Calculated properties

Task: estimate the PBE+U result for ReEu3B7 in Cmcm.
Answer: volume of the unit cell (44 atoms) 566.7 Å³

Q: What does PET-OMat-S (machine-learned potential) give for Sn2C3Si3 in Cm?
A: The volume of the unit cell (16 atoms) is 248.7 Å³.

Q: What does PET-OMAD-S (machine-learned potential) give for Ga3As2Sb in P3m1?
A: The volume of the unit cell is 147.6 Å³, the number of atoms in the cell is 6 and the volume per atom is 24.60 Å³.

Task: estimate the DFT (PBEsol) result for AlIrTiBe in F-43m.
Answer: volume of the unit cell (16 atoms) 210.6 Å³